Computed values

- monoclinic Pb$_3$I$_5$Cl (P2/m): GGA-PBE total spin moment 0.00 μB/formula unit
- rhombohedral DyPo (R$\bar{3}$m): r²SCAN total magnetic moment 0.00 μB/formula unit
- CeRhAs (Pnma): SCAN net moment 0.00 μB/formula unit
- monoclinic NpCs$_3$F$_6$ (C2/m): r²SCAN+U total magnetic moment 4.0 μB per formula unit
- rhombohedral SrNa$_2$K$_2$P$_2$ (R$\bar{3}$m): r²SCAN+rVV10 net moment 0.00 μB per formula unit
- MnGa3As4 (I-42m): GGA-PBE net magnetic moment 4.0 μB per formula unit
- MnPtCu2 (I-4m2): r²SCAN total spin moment per formula unit 0.00 μB
- tetragonal Ni$_2$CoTiGe$_2$ (P4mm): HSE (remark: another spin order may be lower) net moment 3.38 μB per formula unit
- Ca2HfO4 (Pmc21): r²SCAN total magnetic moment 0.00 μB/formula unit
- orthorhombic Ga$_9$Ir$_3$Ho$_2$ (Cmcm): r²SCAN (remark: 4f moments left out) net moment 0.00 μB per formula unit
- tetragonal ZnHgMg$_2$S$_4$ (I$\bar{4}$): r²SCAN net magnetic moment 0.00 μB/formula unit
- Cs2Zn5O6 (P-4m2): r²SCAN+rVV10 magnetic moment per formula unit 0.00 μB